{"compound": "C5H4AgN2O6Re", "space_group": "P21/c", "method": "r²SCAN+rVV10", "bulk elastic modulus [GPa]": 21}
{"compound": "monoclinic CaY3Ni8", "space_group": "Cm", "system": "Cu_Ni (site 3 of 4), substituted fraction x = 1/24", "method": "r2SCAN", "density of states within about 0.4 eV of the Fermi energy [states/eV per atom]": 0.722}
{"compound": "hexagonal ScHBrCl", "space_group": "P6_3mc", "system": "evaluated at temperature T = 300 K", "method": "r²SCAN+rVV10", "median heat-carrier speed in the least thermally conductive direction [km/s]": 1.8, "median lifetime of the phonons responsible for heat conduction along the hardest heat-flow direction [ps]": 25}
{"compound": "triclinic NiRh3Ir", "space_group": "P-1", "method": "HSE06", "calculated Eg [eV]": 0.00}
{"compound": "monoclinic SnGeSi4", "space_group": "Cm", "method": "AM05", "calculated direct gap Eg,dir [eV]": 0.682}
{"compound": "tetragonal NaI3O8", "space_group": "P-4", "method": "r2SCAN", "remark": "signs depend on the cell's orientation", "piezoelectric strain constant d14 [pC/N]": -69.4, "piezoelectric strain constant d15 [pC/N]": -26.8, "piezoelectric strain constant d31 [pC/N]": -18.6, "piezoelectric strain constant d36 [pC/N]": -22.5}
{"compound": "orthorhombic pentacopper silicide (Cu5Si)", "space_group": "Cmmm", "method": "r2SCAN", "ε1 at 633 nm": -10, "imaginary relative permittivity (2nk) at 633 nm": 6.4}
{"compound": "triclinic AgCN4H4", "space_group": "P-1", "method": "r²SCAN+rVV10", "energy above hull (E_hull) [meV per atom]": 302, "crystal binding energy relative to isolated atoms [eV per atom]": 3.86, "calculated density [g/cm^3]": 3.20}
{"compound": "hexagonal La10Sn3P3", "space_group": "P-62m", "method": "r2SCAN", "partial DOS of La 5d states at EF per eV and La atom": 0.98, "partial DOS of La 4f states at EF per eV and La atom": 0.089, "partial DOS of Sn 5s states at EF per eV and Sn atom": 0.013, "partial DOS of Sn 5p states at EF per eV and Sn atom": 0.21, "partial DOS of P 3p states at EF per eV and P atom": 0.071}
{"compound": "tetragonal Hf5In2Al", "space_group": "I4/mmm", "method": "r2SCAN", "bulk elastic modulus [GPa]": 108}
{"compound": "LaFeIn5", "space_group": "P4/mmm", "method": "r²SCAN + SOC", "MAE density [MJ/m³]": -0.78, "magnetocrystalline anisotropy (MCA) [meV per magnetic atom]": -0.83}
{"compound": "rock-salt TlCl", "space_group": "Fm-3m", "method": "r²SCAN+rVV10", "E_f [eV per atom]": -1.18, "observed": "TlCl (Pm-3m): formation enthalpy = -204.1 kJ/mol (298 K)"}
{"compound": "orthorhombic Al5Ge", "space_group": "Cmmm", "method": "vdW-DF-C09", "remark": "doubtful: it includes the strain energy of another functional's geometry", "E_f [eV per atom]": 0.05}
{"compound": "CuAu-ordered Ga2SbAs", "system": "C_As, Δμ at the growth limit of lowest defect ΔHf", "method": "r²SCAN+rVV10 with HSE06 band edges", "defect formation energy with EF halfway between the VBM and CBM [eV]": 1.86}
{"compound": "orthorhombic Sr3Rh2", "space_group": "Cmmm", "method": "r2SCAN", "shear elastic modulus [GPa]": 17.3, "Young's modulus of elasticity [GPa]": 44.4, "Poisson's ratio ν": 0.28, "calculated density [g/cm^3]": 4.80, "bulk modulus [GPa]": 32.0, "AU": 0.75}
{"compound": "trigonal InAl2NP2", "space_group": "P3m1", "method": "HSE06", "remark": "doubtful: it includes the strain energy of another functional's geometry", "E_f [eV per atom]": -0.38}